Simulation summary

At the HSE06 level, Li2Nb4O11 in C2/c shows a calculated band gap of 4.13 eV.
According to DD-r2SCANH with spin-orbit coupling, Sb₈Se₃S₉ in P1̄ has a calculated band gap of 1.61 eV.